According to PET-OMAD-S (machine-learned potential), SnSiGe4N8 [Pm] has a unit cell volume of 175.7 Å³ and a number of formula units Z of 1.